MnPt (P4/mmm, #123) was studied in r2SCAN meta-GGA, where its total magnetic moment per atom equals 0.00 μB/atom.